First-principles data

AlY3O6 [Cmc21], Y interstitial | HSE06 | (-1/0) CTL above the VBM: 5.79 eV
Au2ZnF8 [P21/c], F interstitial | r²SCAN with HSE06 band edges | (-1/0) CTL above the VBM: 2.10 eV | (-1/0) CTL below the CBM: 1.82 eV
CuAlCl4 [P-42c], Mg on Cu's site | r²SCAN with HSE06 band edges | (-1/+1) CTL above the VBM: 3.24 eV | (-1/+1) CTL below the CBM: 1.25 eV
SrS3 [P-421m], As at the S position, Wyckoff position 2c at (0, 0.5, 0.19) | HSE06 | (0/+1) CTL above the VBM: 0.46 eV | (0/+1) CTL below the CBM: 2.13 eV | (-1/0) CTL above the VBM: 1.29 eV | (-1/0) CTL below the CBM: 1.30 eV
CaF2 [Fm-3m], O on F's site next to a vacancy of F | r²SCAN (remark: the host may rearrange around O_F–v_F(+2)) | (+1/+2) CTL above the VBM: 0.41 eV
zinc-blende InAs [F-43m], Sn on In's site | r²SCAN+rVV10 with HSE06 band edges (remark: further charges may be stable) | (0/+1) CTL above the VBM: 0.42 eV | (0/+1) CTL below the CBM: 0.00 eV
Li4Ca(BO3)2 [Pnnm], interstitial H | HSE06 | (-1/+1) CTL above the VBM: 3.87 eV | (-1/+1) CTL below the CBM: 2.82 eV
YPSe3S [P-1], interstitial H | DD-RSH-CAM | (-1/+1) CTL above the VBM: 1.90 eV | (-1/+1) CTL below the CBM: 0.69 eV